Simulation summary

1. Mn2NiZnN [No. 123]: DFT-r2SCAN average QTAIM atomic volume of Mn 11.1 Å³, average QTAIM atomic volume of Ni 12.0 Å³, average QTAIM atomic volume of Zn 15.0 Å³, average QTAIM atomic volume of N 8.9 Å³
2. BaTa2F11 [No. 72]: DFT-r2SCAN average QTAIM atomic volume of Ba 24.5 Å³, average QTAIM atomic volume of Ta 9.7 Å³, average QTAIM atomic volume of F 14.9 Å³
3. mercury (Hg) [No. 191]: DFT-r2SCAN average QTAIM atomic volume of Hg 27.1 Å³
4. Ca4Pt4Ge3 [No. 15]: DFT-r2SCAN average QTAIM atomic volume of Ca 13.5 Å³, average QTAIM atomic volume of Pt 27.7 Å³, average QTAIM atomic volume of Ge 20.2 Å³
5. BaCaCuSb2 [No. 36]: r2SCAN+rVV10 average QTAIM atomic volume of Ba 30.8 Å³, average QTAIM atomic volume of Ca 14.1 Å³, average QTAIM atomic volume of Cu 18.6 Å³, average QTAIM atomic volume of Sb 43.2 Å³
6. Au4Zn2In [Cmcm]: DFT-r2SCAN average QTAIM atomic volume of Au 21.0 Å³, average QTAIM atomic volume of Zn 11.9 Å³, average QTAIM atomic volume of In 16.7 Å³
7. iron(II) hydrazinium sulfate (Fe(N2H5)2(SO4)2) [No. 2]: r2SCAN+U+rVV10 average QTAIM atomic volume of Fe 9.7 Å³, average QTAIM atomic volume of N 11.2 Å³, average QTAIM atomic volume of H 2.5 Å³, average QTAIM atomic volume of S 3.6 Å³, average QTAIM atomic volume of O 15.5 Å³
8. HfPd8Zn2 [No. 12]: DFT-r2SCAN average QTAIM atomic volume of Hf 12.2 Å³, average QTAIM atomic volume of Pd 16.3 Å³, average QTAIM atomic volume of Zn 11.5 Å³
9. LaRh2Ga9 [No. 191]: DFT-r2SCAN average QTAIM atomic volume of La 25.2 Å³, average QTAIM atomic volume of Rh 18.4 Å³, average QTAIM atomic volume of Ga 17.3 Å³
10. Hf6BBi2 [No. 189]: DFT-r2SCAN average QTAIM atomic volume of Hf 18.0 Å³, average QTAIM atomic volume of B 16.1 Å³, average QTAIM atomic volume of Bi 30.5 Å³
11. calcium pyrovanadate (Ca2V2O7) [No. 12]: DFT-r2SCAN average QTAIM atomic volume of Ca 12.6 Å³, average QTAIM atomic volume of V 7.4 Å³, average QTAIM atomic volume of O 17.4 Å³
12. NbWCrMn [No. 216]: DFT-r2SCAN average QTAIM atomic volume of Nb 13.4 Å³, average QTAIM atomic volume of W 17.6 Å³, average QTAIM atomic volume of Cr 11.7 Å³, average QTAIM atomic volume of Mn 12.7 Å³
13. V3Ru2Pt3 [No. 71]: DFT-r2SCAN average QTAIM atomic volume of V 9.5 Å³, average QTAIM atomic volume of Ru 14.7 Å³, average QTAIM atomic volume of Pt 18.5 Å³
14. NiCrTe4 [No. 12]: r2SCAN+rVV10 average QTAIM atomic volume of Ni 12.6 Å³, average QTAIM atomic volume of Cr 11.8 Å³, average QTAIM atomic volume of Te 31.1 Å³
15. La8CuSn2 [C2/m]: DFT-r2SCAN average QTAIM atomic volume of La 30.5 Å³, average QTAIM atomic volume of Cu 29.8 Å³, average QTAIM atomic volume of Sn 40.6 Å³
16. Mg8Sn3Ge [No. 221]: DFT-r2SCAN average QTAIM atomic volume of Mg 7.9 Å³, average QTAIM atomic volume of Sn 59.8 Å³, average QTAIM atomic volume of Ge 53.3 Å³
17. Tb5Zr3Ni16As12 [No. 189]: DFT-r2SCAN average QTAIM atomic volume of Tb 16.1 Å³, average QTAIM atomic volume of Zr 13.1 Å³, average QTAIM atomic volume of Ni 12.8 Å³, average QTAIM atomic volume of As 18.4 Å³
18. C12H16CoN2O6 [No. 15]: r2SCAN+rVV10 average QTAIM atomic volume of N 13.0 Å³, average QTAIM atomic volume of H 4.9 Å³, average QTAIM atomic volume of Co 9.1 Å³, average QTAIM atomic volume of C 10.1 Å³, average QTAIM atomic volume of O 16.1 Å³
19. Ti3Zn2 [No. 139]: DFT-r2SCAN average QTAIM atomic volume of Ti 13.3 Å³, average QTAIM atomic volume of Zn 19.0 Å³
20. Ba2Mg6Au3 [No. 189]: DFT-r2SCAN average QTAIM atomic volume of Ba 28.8 Å³, average QTAIM atomic volume of Mg 15.3 Å³, average QTAIM atomic volume of Au 48.0 Å³
21. helium (He) [No. 225]: r2SCAN+rVV10 average QTAIM atomic volume of He 10.1 Å³
22. SrCaB12 [No. 123]: DFT-r2SCAN average QTAIM atomic volume of Sr 16.6 Å³, average QTAIM atomic volume of Ca 13.2 Å³, average QTAIM atomic volume of B 9.5 Å³
23. Ti2Nb3Zn3 [Pmmm]: DFT-r2SCAN average QTAIM atomic volume of Ti 11.5 Å³, average QTAIM atomic volume of Nb 18.3 Å³, average QTAIM atomic volume of Zn 17.0 Å³
24. Ag2HgGeTe2S2 [No. 5]: r2SCAN+rVV10 average QTAIM atomic volume of Ag 22.4 Å³, average QTAIM atomic volume of Hg 27.2 Å³, average QTAIM atomic volume of Ge 16.8 Å³, average QTAIM atomic volume of Te 35.6 Å³, average QTAIM atomic volume of S 25.7 Å³
25. Sc3Re2Si4 [No. 15]: DFT-r2SCAN average QTAIM atomic volume of Sc 10.9 Å³, average QTAIM atomic volume of Re 20.8 Å³, average QTAIM atomic volume of Si 17.9 Å³
26. SrMg5Ag2 [Immm]: DFT-r2SCAN average QTAIM atomic volume of Sr 22.6 Å³, average QTAIM atomic volume of Mg 13.8 Å³, average QTAIM atomic volume of Ag 52.1 Å³
27. Ag2ZnSbS4 [No. 82]: DFT-r2SCAN average QTAIM atomic volume of Ag 22.3 Å³, average QTAIM atomic volume of Zn 13.5 Å³, average QTAIM atomic volume of Sb 23.2 Å³, average QTAIM atomic volume of S 27.0 Å³
28. RuIrZnSn [No. 216]: DFT-r2SCAN average QTAIM atomic volume of Ru 16.5 Å³, average QTAIM atomic volume of Ir 19.3 Å³, average QTAIM atomic volume of Zn 10.4 Å³, average QTAIM atomic volume of Sn 13.9 Å³
29. Y2CuGa3 [No. 69]: DFT-r2SCAN average QTAIM atomic volume of Y 16.1 Å³, average QTAIM atomic volume of Cu 19.1 Å³, average QTAIM atomic volume of Ga 22.5 Å³
30. TiP2 [Pnma]: DFT-r2SCAN average QTAIM atomic volume of Ti 9.1 Å³, average QTAIM atomic volume of P 16.8 Å³
31. Sc2TiIr3 [No. 65]: DFT-r2SCAN average QTAIM atomic volume of Sc 9.5 Å³, average QTAIM atomic volume of Ti 8.9 Å³, average QTAIM atomic volume of Ir 22.9 Å³
32. SrAu2Al2 [No. 129]: DFT-r2SCAN average QTAIM atomic volume of Sr 18.6 Å³, average QTAIM atomic volume of Au 33.6 Å³, average QTAIM atomic volume of Al 10.2 Å³